DFT results

compound  symmetry  case  method  remark  energy difference E − E(ferromagnetic start) [meV per Fe atom]
FePdSb  No. 129  up-up-down-down spin configuration  HSE12  doubtful  161.1